Q: What does r2SCAN+rVV10 shifted to the HSE06 gap give for AgGaI2Br2 (P1)?
A: The refractive index n (λ → ∞) is 2.01, the electronic part of the relative permittivity (εel) is 4.04, the refractive index at a wavelength of 589 nm is 2.08, the long-wavelength Δn is 0.076, the optical anisotropy Δn (589 nm) is 0.093 and the Abbe number Vd is 19.

Q: What does r2SCAN+rVV10 shifted to the HSE06 gap give for K2MgGeSe4 (I-42m)?
A: The refractive index n (λ → ∞) is 2.23, the electronic part of the relative permittivity (εel) is 4.98, the refractive index at a wavelength of 589 nm is 2.35, the long-wavelength Δn is 0.134, the optical anisotropy Δn (589 nm) is 0.157 and the Abbe number Vd is 14.

Task: estimate the r2SCAN shifted to the HSE06 gap result for PtAuTeO6 (C2/c).
Answer: refractive index n (λ → ∞) 2.76, electronic part of the relative permittivity (εel) 7.64, long-wavelength Δn 0.462, optical anisotropy Δn (589 nm) 0.303, energy at which direct absorption first reaches 1 per micrometre 1.87 eV and calculated absorption edge offset above Eg 0.12 eV

Q: What does r2SCAN+rVV10 shifted to the HSE06 gap give for C10H6Cl4CuF2N2 (P-1)?
A: The refractive index n (λ → ∞) is 1.74, the electronic part of the relative permittivity (εel) is 3.02, the refractive index at a wavelength of 589 nm is 1.77, the long-wavelength Δn is 0.239, the optical anisotropy Δn (589 nm) is 0.250 and the Abbe number Vd is 29.